First-principles data

- AuBiF8 in P21/m: r²SCAN+rVV10 shifted to the HSE06 gap index of refraction for b-polarized light (589 nm) 2.00, index of refraction at 24° to the a-axis for a wavelength of 589 nm 2.02, n at 589 nm along the indicatrix axis 39° from the crystallographic c axis 2.30
- delafossite PdCoO2 in R-3m: CHGNet 0.3.0 (machine-learned potential) volume per atom 10.8 Å³ per atom
- Al2Au8Mn in P-1: DFT-r2SCAN C24 2.2 GPa, C25 1.7 GPa, C26 13.0 GPa, C34 -6.6 GPa, C35 -13.4 GPa, C36 3.0 GPa
- VLi2F5 in C2/c: r²SCAN+U B/G ratio 2.02, P-wave velocity VP 5.61 km/s, shear wave velocity 3.06 km/s, Debye velocity 3.42 km/s, T_Debye 466 K, κ_min 1.4 W/(m K)
- Pb2ZnO2Cl2 in C2/m, sheet, 1 layer: DFT-HSE06 E_vac − E_CBM 2.12 eV
- TlY2CsSe4 in P-6m2: DFT-r2SCAN lowest zone-center optical phonon frequency (negative if imaginary) 35.52 1/cm
- amorphous Ge–Sb–Te (45 at.% Ge, 18 at.% Sb and 37 at.% Te): r²SCAN+rVV10 (remark: a learned potential made the glass; this method failed its lab check; its conductivities tend to be low) Allen–Feldman (AF) thermal conductivity at room temperature 0.165 W/(m K), heat diffusivity at room temperature 0.125 mm²/s
- ZrSnGe in Cmcm: DFT-r2SCAN bare Drude plasma energy 3.09 eV, smallest eigenvalue of the unscreened plasma frequency tensor 1.73 eV, lowest volume plasmon energy Ep 16.38 eV, opaque-surface solar absorptance α_sol 42 %, luminous transmittance of a 10 nm thick film 14 %, hyperbolic bandwidth 0.00 eV
- Sn6AuCu3 in R-3m: HSEsol electronic density of states near the Fermi level (within about 0.2 eV) 0.350 states/eV per atom
- CrZnRbCl6 in P312: r²SCAN+U+rVV10 Weiss temperature θW -1.6 K
- ordered In0.625Ga0.375As in Pm: WC (remark: doubtful: it includes the strain energy of another functional's geometry) enthalpy of formation -0.22 eV atom⁻¹
- rhombohedral lanthanum cobaltate: r²SCAN+U Vzz(La) 4.78 ×10²¹ V/m², asymmetry parameter η of the La EFG tensor 0.00, magnitude of e²qQ/h at the La site 23.8 MHz, max. NQR freq. (La) 5.10 MHz, Vzz(Co) -2.68 ×10²¹ V/m², asymmetry parameter η of the Co EFG tensor 0.00
- YbPtBi in F-43m: r²SCAN+rVV10 calculated band-gap energy 0.00 eV
- NaCl-type NdSb (100)/orthorhombic AlInN2 (010) [wurtzite (10-10)] Schottky contact: r²SCAN+rVV10 with HSE06 band edges (remark: this method failed a lab check: a barrier's change between two metals on one substrate; 4f levels left out) ΦBn 0.67 eV, ΦBp 1.85 eV
- Y3Bi2As in P-3m1: r²SCAN+rVV10 Vzz(Bi) -0.28 ×10²¹ V/m², asymmetry parameter η of the Bi EFG tensor 0.00, magnitude of e²qQ/h at the Bi site 2.83 MHz, max. NQR freq. (Bi) 0.471 MHz, Vzz(As) -1.70 ×10²¹ V/m², asymmetry parameter η of the As EFG tensor 0.00
- GaMnV in P63/mmc: DFT-r2SCAN spectral reflectance R(λ) at 450 nm 47 %, spectral reflectance R(λ) at 550 nm 53 %, spectral reflectance R(λ) at 633 nm 53 %, spectral reflectance R(λ) at 650 nm 54 %
- CsCl-type PtSc: DFT-r2SCAN shortest Sc–Pt bond length 2.84 angstrom
- Sn4Ag2Ca3 in C2/m: DFT-r2SCAN C11 63.6 GPa, C12 47.9 GPa, C13 28.7 GPa, C22 93.7 GPa, C23 21.1 GPa, C33 100 GPa
- rock-salt magnesium selenide, copper atom occupying a magnesium lattice site (Cu_{Mg}): r²SCAN with HSE06 band edges (remark: further charges may be stable) ZPL (e⁻ capture at q = 0) 1.05 eV, dFC (electron capture, initial charge state 0) 0.43 eV, mean phonon energy Eph for capture of an electron by the 0 charge state 26 meV, lower-bound estimate of the Huang–Rhys parameter S for electron trapping in charge state 0 16.3, classical barrier height Eb for radiationless electron capture at defect charge 0 0.23 eV, PL peak position for radiative electron capture by the 0 charge state 0.63 eV
- CoAuGe2 in R-3m: DFT-r2SCAN per-atom electron population of the occupied Ge(4p) states 2.7, band center ε_4p − EF of occupied Ge states -3.86 eV
- Sn2Ba5 in Ibam: DFT-r2SCAN DOS at EF 0.17 per eV per atom
- GaCu2Ca in R-3m: DFT-r2SCAN shear modulus μ 33.5 GPa, Young's modulus 85.6 GPa, Poisson's ratio 0.28, ρ 5.20 g/cm³, K 59.4 GPa, universal anisotropic index 2.6
- Mn3Ba2As2O2 in I4/mmm: DFT-r2SCAN magnitude of e²qQ/h at the As site 8.65 MHz, max. NQR freq. (As) 4.37 MHz, Vzz(O) 5.01 ×10²¹ V/m², asymmetry parameter η of the O EFG tensor 0.73, magnitude of e²qQ/h at the O site 3.10 MHz, max. NQR freq. (O) 0.858 MHz
- La2GaBi in Cmcm: r²SCAN+rVV10 calculated band-gap energy 0.00 eV
- Ru6Ta5Zr in P2/m: DFT-r2SCAN λ at the reflectance dip 570 nm, reflectivity at the dip 52 %
- ML ZrSe2/PtTe2: r²SCAN+rVV10 with HSE06 band edges (remark: this method failed a lab check: a barrier's change between two contacts, against spectra) ΦBn 0.226 eV, ΦBp 0.817 eV
- D024 ZrPd3 in P63/mmc, dilute Sb solute: DFT-r2SCAN (remark: it replaces Zr; with a chemical potential of -2.91 eV for the replaced atom) enthalpy of solution from the pure element -0.91 eV
- PtMnCl6 in R-3: DFT-HSE06 (remark: doubtful: two programs disagree under PBEsol) calculated band-gap energy 2.77 eV
- cubic perovskite rubidium lead trifluoride in Pm-3m, electrons: HSE06 with spin–orbit coupling Seebeck coefficient α for a doping density of 1e+18/cm³ at 900 K -532 μV/K, Seebeck coefficient α for a doping density of 1e+19/cm³ at 900 K -336 μV/K, Seebeck coefficient α for a doping density of 1e+20/cm³ at 900 K -158 μV/K
- Pt4Mg4Sc5 in I4/m: DFT-r2SCAN B0 92 GPa
- Ga3LaSrO7 in Cmm2: DFT-r2SCAN position of the strongest infrared absorption band 532 1/cm, intensity of the strongest infrared line 897 km/mol, total IR intensity 7103 km/mol, maximum polar-mode LO frequency ωLO 821 1/cm
- C24H20Cl2CuN4O4 in P-1: r²SCAN+rVV10 shifted to the HSE06 gap n(0) 1.91, ε∞ 3.66, refractive index n (λ = 589 nm) 1.99, Δn(λ → ∞) 0.566, double refraction for 589 nm light 0.662, constringence 14